DFT results

Q: What does r2SCAN give for lanthanum palladium arsenide (LaPdAs) [No. 194]?
A: The E_form is -1.4 eV atom⁻¹.